crystal; space group; functional; remark; result
AuAgBaSiTe4; C2, no. 5; r²SCAN with spin–orbit coupling; The undoped crystal's own electrons and holes change the coefficient by 10 μV/K or more up to 10¹⁸ per cm³ at 300 K, up to 10¹⁹ at 600 K and up to 10¹⁹ at 900 K, and the second set's often at heavier doping and lower temperature too. Those values hang on the gap, and on giving electrons and holes the same relaxation time. r2SCAN usually makes a gap too narrow. HSE06 gives these bands a gap of 0.44 eV; "conductivity-to-relaxation-time ratio (undoped, most conductive direction, 300 K) 0.020 ×10¹⁸ per Ω m s; conductivity-to-relaxation-time ratio (undoped, most conductive direction, 600 K) 0.52 ×10¹⁸ per Ω m s; conductivity-to-relaxation-time ratio (undoped, most conductive direction, 900 K) 1.9 ×10¹⁸ per Ω m s; second-highest principal conductivity over scattering time at 300 K without doping 0.013 ×10¹⁸ per Ω m s; second-highest principal conductivity over scattering time at 600 K without doping 0.40 ×10¹⁸ per Ω m s; second-highest principal conductivity over scattering time at 900 K without doping 1.5 ×10¹⁸ per Ω m s"
In4CdAs4Se; R3m, no. 160; HSE06 with spin–orbit coupling; -; "undoped conductivity σ along lattice vector a divided by scattering time τ at 300 K 0.0011 ×10¹⁸ per Ω m s; undoped conductivity σ along lattice vector a divided by scattering time τ at 600 K 0.085 ×10¹⁸ per Ω m s; undoped conductivity σ along lattice vector a divided by scattering time τ at 900 K 0.43 ×10¹⁸ per Ω m s; undoped electrical conductivity over relaxation time along the c axis at 300 K 0.00081 ×10¹⁸ per Ω m s; undoped electrical conductivity over relaxation time along the c axis at 600 K 0.066 ×10¹⁸ per Ω m s; undoped electrical conductivity over relaxation time along the c axis at 900 K 0.35 ×10¹⁸ per Ω m s"
orthorhombic NiTiSi; -; HSE06 with spin–orbit coupling; -; "intrinsic conductivity per unit relaxation time (σ/τ) at T = 300 K 21 ×10¹⁸ per Ω m s; intrinsic conductivity per unit relaxation time (σ/τ) at T = 600 K 26 ×10¹⁸ per Ω m s; intrinsic conductivity per unit relaxation time (σ/τ) at T = 900 K 32 ×10¹⁸ per Ω m s"
Cd2HgSe3; Cc, no. 9; HSE06 with spin–orbit coupling; -; "intrinsic conductivity per unit relaxation time (σ/τ) at T = 600 K 0.0014 ×10¹⁸ per Ω m s; intrinsic conductivity per unit relaxation time (σ/τ) at T = 900 K 0.036 ×10¹⁸ per Ω m s"
Mo2WSe4S2; P3m1, no. 156; HSE06 with spin–orbit coupling; -; "undoped conductivity σ along lattice vector a divided by scattering time τ at 600 K 0.00016 ×10¹⁸ per Ω m s; undoped conductivity σ along lattice vector a divided by scattering time τ at 900 K 0.011 ×10¹⁸ per Ω m s"
Sn2CaO4; Imma, no. 74; r²SCAN with spin–orbit coupling; -; intrinsic conductivity per unit relaxation time (σ/τ) at T = 900 K 8.7e-05 ×10¹⁸ per Ω m s
La3WN5; I4/mcm; HSE06 with spin–orbit coupling; -; "undoped conductivity σ along lattice vector a divided by scattering time τ at 900 K 0.0014 ×10¹⁸ per Ω m s; undoped electrical conductivity over relaxation time along the c axis at 900 K 0.00066 ×10¹⁸ per Ω m s"
GaInZnTe2Se2; P1, no. 1; r²SCAN with spin–orbit coupling; -; "conductivity-to-relaxation-time ratio (undoped, most conductive direction, 900 K) 0.0012 ×10¹⁸ per Ω m s; second-highest principal conductivity over scattering time at 900 K without doping 0.00091 ×10¹⁸ per Ω m s; smallest principal value of intrinsic σ/τ at 900 K 0.00059 ×10¹⁸ per Ω m s"